Simulation summary

crystal; space group; functional; result
La8Al2Sn; No. 71; r²SCAN; cell volume (Z = 2) 702.5 Å³
Cu2CoAlO4; No. 164; r²SCAN; unit cell volume (8 atoms) 78.64 Å³
PbFBr; No. 12; rev-vdW-DF2; unit cell volume (12 atoms) 324.0 Å³
Mn3MoN4; P-43m; r²SCAN; unit-cell volume (8 atoms) 98.00 Å³
CoAl2; No. 225; GGA-PBEsol; "unit-cell volume 176.1 Å³; number of atoms in the cell 12"
GeSiC2; No. 115; r2SCAN+rVV10; "cell volume (4 atoms) 44.56 Å³; volume per atom 11.14 Å³"
Ti3SO5; No. 157; r2SCAN+D3(BJ); "unit cell volume 125.2 Å³; number of formula units Z 1"
MnP-type RuAs; -; r²SCAN; "conventional cell volume 121.8 Å³; number of formula units Z 4"